Y$_3$Au$_7$Sn$_3$ (P6$_3$/m) by r²SCAN → E above hull 11 meV/atom, cohesive energy 4.24 eV atom⁻¹, Fermi-level density of states 0.38 per eV per atom, bare Sommerfeld coefficient 11.6 mJ/(mol K²), volumetric mass density 12.03 g/cm3, formation energy with SOC -0.705 eV atom⁻¹
YPd$_3$Al$_9$ (R32) by r²SCAN → E above hull 0.0 meV/atom, cohesive energy 4.41 eV atom⁻¹, Fermi-level density of states 0.16 per eV per atom, bare Sommerfeld coefficient 4.8 mJ/(mol K²), volumetric mass density 4.75 g/cm3
Ag3CrS4 (Pmn21) by r²SCAN → E above hull 119 meV/atom, cohesive energy 3.29 eV atom⁻¹, Fermi-level density of states 0.45 per eV per atom, bare Sommerfeld coefficient 8.40 mJ/(mol K²), volumetric mass density 4.82 g/cm3
Ga$_7$B$_3$ (P2$_1$/m) by a learned potential, harmonic, on a structure that the potential relaxed and DFT didn't → upper edge divided by lower edge of the lowest-frequency gap in the phonon spectrum computed with a machine-learning force field (1 without a gap) 1.05, vibrational zero-point energy calculated with a machine learning force field 56.7 meV/atom, vibrational entropy at 298 K from a machine-learning potential 310 J/(mol K)
VWN (Imma) by PBEsol+DMFT → Sommerfeld constant 4.014 mJ/(mol K²)
Sb$_3$O$_4$Cl (P2/c) by r²SCAN → C$_V$ at 50 K 49.6 J/(mol K), C$_V$ at 100 K 96.8 J/(mol K), C$_V$ at 200 K 144.8 J/(mol K), C$_V$ at 298 K 167.2 J/(mol K), C$_V$ at 600 K 189.6 J/(mol K), C$_V$ at 1000 K 196.0 J/(mol K)
Hf$_4$Ta$_2$Al$_3$C$_3$ (C2/c) by r²SCAN → E above hull 13 meV/atom, cohesive energy 6.99 eV atom⁻¹, Fermi-level density of states 0.28 per eV per atom, bare Sommerfeld coefficient 7.8 mJ/(mol K²), volumetric mass density 10.56 g/cm3, formation energy with SOC -0.742 eV atom⁻¹
Ti$_2$Ni$_2$Cu$_2$InAl (P-4m2) by r²SCAN → E above hull 6 meV/atom, cohesive energy 4.45 eV atom⁻¹, Fermi-level density of states 0.48 per eV per atom, bare Sommerfeld coefficient 9.04 mJ/(mol K²), volumetric mass density 7.34 g/cm3
ZrTi$_2$Au (Ama2) by r²SCAN → E above hull 32 meV/atom, cohesive energy 4.97 eV atom⁻¹, Fermi-level density of states 0.70 per eV per atom, bare Sommerfeld coefficient 6.64 mJ/(mol K²), volumetric mass density 8.83 g/cm3, formation energy with SOC -0.385 eV atom⁻¹
TiGaB (P-6m2) by PBEsol+DMFT → Sommerfeld constant 0.879 mJ/(mol K²)
YHfZr$_2$P$_4$ (P2/m) by r²SCAN → E above hull 56 meV/atom, cohesive energy 5.98 eV atom⁻¹, Fermi-level density of states 0.40 per eV per atom, bare Sommerfeld coefficient 7.44 mJ/(mol K²), volumetric mass density 6.19 g/cm3, formation energy with SOC -1.551 eV atom⁻¹
Rb$_6$ZrF$_{12}$ (R-3) by r²SCAN → E above hull 70 meV/atom, cohesive energy 4.02 eV atom⁻¹, Fermi-level density of states 0.76 per eV per atom, bare Sommerfeld coefficient 34.2 mJ/(mol K²), volumetric mass density 3.27 g/cm3